| Crystal | Space group | Theory | Remark | Result |
|---|---|---|---|---|
| stannite Cu2HgGeS4 | - | r2SCAN | - | C11 103 GPa; C12 67.2 GPa; C13 64.4 GPa; C33 96.0 GPa; C44 38.5 GPa; C66 44.6 GPa |
| Ag9InAl2 | P4/mmm | r2SCAN | - | C11 116 GPa; C12 92.9 GPa; C13 99.6 GPa; C33 113 GPa; C44 50.1 GPa; C66 48.3 GPa |
| Zr2VPd4As4 | Pm | r2SCAN | - | C44 57.0 GPa; C55 49.8 GPa; C66 61.9 GPa; C15 8.0 GPa; C25 -4.8 GPa; C35 6.9 GPa |
| BaCoNb2O8 | P-1 | r²SCAN+U | - | C45 9.3 GPa; C46 2.4 GPa; C56 -4.8 GPa |
| AgAlSiO4 | I-4 | r2SCAN | - | C16 0.3 GPa |
| Cs2AlF5 | Pmn2_1 | r2SCAN | - | C44 8.5 GPa; C55 10.9 GPa; C66 12.3 GPa |
| ordered RhSb0.25As0.75 | Pm | r2SCAN | - | C46 -0.6 GPa |
| Sr4N2F5 | Immm | r2SCAN | - | C44 18.4 GPa; C55 29.7 GPa; C66 32.4 GPa |
| NiRhF6 | P312 | r²SCAN+U | - | C11 119 GPa; C12 52.2 GPa; C13 66.6 GPa; C33 141 GPa; C44 57.4 GPa; C15 5.1 GPa |
| Sr2MnO4 | P2_1/c | r²SCAN+U | - | C44 36.6 GPa; C55 35.8 GPa; C66 20.8 GPa; C15 -14.5 GPa; C25 0.5 GPa; C35 -2.6 GPa |
| Zr3PTe3 | P2_1/m | r²SCAN+rVV10 | - | C11 121 GPa; C12 52.7 GPa; C13 19.8 GPa; C22 121 GPa; C23 13.1 GPa; C33 143 GPa |
| Cs2HfMo3O12 | C2/c | r2SCAN | - | C11 36.6 GPa; C12 8.7 GPa; C13 24.3 GPa; C22 31.6 GPa; C23 22.1 GPa; C33 76.6 GPa |
| Ag2ZnAl3 | P63/mmc | r2SCAN | - | C11 122 GPa; C12 88.7 GPa; C13 65.6 GPa; C33 193 GPa; C44 25.0 GPa |
| MnSiS4 | C2/m | r²SCAN+rVV10 | - | C11 36.1 GPa; C12 17.4 GPa; C13 34.8 GPa; C22 181 GPa; C23 28.2 GPa; C33 132 GPa |
| ScMoAl | Imma | r2SCAN | - | C11 257 GPa; C12 65.0 GPa; C13 99.6 GPa; C22 209 GPa; C23 93.8 GPa; C33 204 GPa |
| Ca3Si2As4 | P21/c | r2SCAN | - | C46 6.9 GPa |
| SrNH | Pnma | r2SCAN | - | C44 27.1 GPa; C55 39.8 GPa; C66 47.8 GPa |
| Cd3BeSe4 | P-43m | r²SCAN+rVV10 | - | C11 76.6 GPa; C12 51.0 GPa; C44 27.5 GPa |
| Ti5Mo4Pd | P4/mmm | r2SCAN | - | C11 234 GPa; C12 152 GPa; C13 140 GPa; C33 251 GPa; C44 -0.4 GPa; C66 23.7 GPa |
| Y3MgIr3Zn2 | Amm2 | r2SCAN | - | C44 40.3 GPa; C55 52.3 GPa; C66 54.1 GPa |
| Ba2Cu(PO4)2 | C2/m | r2SCAN | - | C11 115 GPa; C12 50.7 GPa; C13 39.4 GPa; C22 175 GPa; C23 27.9 GPa; C33 99.6 GPa |
| Pd8Zn2Al | C2/m | r2SCAN | - | C11 253 GPa; C12 143 GPa; C13 115 GPa; C22 211 GPa; C23 150 GPa; C33 260 GPa |
| wollastonite (CaSiO3) | P-1 | r2SCAN | - | C44 67.0 GPa; C55 29.9 GPa; C66 45.1 GPa; C14 -0.1 GPa; C15 4.9 GPa; C16 -0.5 GPa |
| Ni(HSeO3)2·4H2O | C2/c | r²SCAN+U+rVV10 | elastically unstable | C44 4.9 GPa; C55 16.8 GPa; C66 1.9 GPa; C15 -2.9 GPa; C25 3.6 GPa; C35 -8.1 GPa |